Simulation summary

tetragonal Na2PtH4 (No. 139)
functional: r²SCANh
magnetic moment per atom: 0.0 μB/atom

AlHfO2N (Pnma)
functional: DFT-HSE06
ΔH_f: -2.6 eV per atom